DFT results

According to r2SCAN, the (001) surface of CaLaTi2O6 (Pmn21) (ending in 2 O over O) has a mean surface energy γ of 1.36 J/m² and a mean direction-averaged surface stress (tensile positive) of 1.7 N/m.

At the r2SCAN level, the (11-21) surface of Ti3Mn3SiAs2 (P-62m) (ending in 2 As over 2 Ti and, on the other side, ending in MnSi over Ti) shows a mean surface energy γ of 1.48 J/m² and a mean direction-averaged surface stress (tensile positive) of 1.0 N/m.

According to r2SCAN+rVV10, the (101) surface of Mg2HgSe3 (Cc) (ending in Mg2HgSe3 over Mg2HgSe3) has a mean surface energy γ of 0.52 J/m² and a mean direction-averaged surface stress (tensile positive) of 0.2 N/m.

According to r2SCAN, the (001) NiSnTe surface (Pmn21) (top layer Te, then Sn and, on the other side, top layer Ni, then Sn) has a mean surface energy γ of 0.88 J/m² and a mean direction-averaged surface stress (tensile positive) of 0.1 N/m.

According to r2SCAN, the (210) In3AlP4 surface (P-43m) (top layer P, then 2 In and, on the other side, top layer P, then InAl) has a mean surface energy γ of 1.02 J/m², a filled surface-state position with respect to the VB maximum of 0.18 eV, a depth of empty surface states below the conduction band minimum of 0.36 eV and a mean direction-averaged surface stress (tensile positive) of 1.7 N/m.

According to r2SCAN+U, the (100) MnAl2O4 spinel surface (Fd-3m) (top layer half a plane of Mn, then 2 O) has a mean surface energy γ of 1.49 J/m², a filled surface-state position with respect to the VB maximum of 1.03 eV, a depth of empty surface states below the conduction band minimum of 0.61 eV and a mean direction-averaged surface stress (tensile positive) of 1.4 N/m.

According to r2SCAN+rVV10, the (001) surface of SrPd2Bi2 (P21/m) (ending in half a plane of Sr over Bi and, on the other side, ending in half a plane of Sr over Pd) has a mean surface energy γ of 1.05 J/m² and a mean direction-averaged surface stress (tensile positive) of -0.3 N/m.

At the r2SCAN level, the (111) YV2Al20 surface (Fd-3m) (top layer Y, then 3 Al and, on the other side, top layer 3 Al, then 3 Al and 6 Al) shows a mean surface energy γ of 1.07 J/m² and a mean direction-averaged surface stress (tensile positive) of 2.4 N/m.

At the r2SCAN level, the (100) BaB6 surface (Pm-3m) (top layer Ba, then B and, on the other side, top layer B, then 4 B) shows a mean surface energy γ of 2.19 J/m² and a mean direction-averaged surface stress (tensile positive) of -0.5 N/m.

At the r2SCAN level, the (110) YIrO5 surface (C2/c) (top layer O, then O and O and, on the other side, top layer O, then O and Y) shows a mean surface energy γ of 0.97 J/m² and a mean direction-averaged surface stress (tensile positive) of 0.1 N/m.

According to r2SCAN, the (211) surface of Gd4Ru6O19 (I23) (ending in O over O, Ru (out of RuO), Ru and 3 O and, on the other side, ending in O over O (out of RuO), GdO3 and RuO) has a mean surface energy γ of 1.26 J/m² and a mean direction-averaged surface stress (tensile positive) of 1.4 N/m.

At the r2SCAN level, the (011) Sr3In11 surface (Immm) (top layer In, then In and Sr) shows a mean surface energy γ of 0.53 J/m² and a mean direction-averaged surface stress (tensile positive) of 1.0 N/m.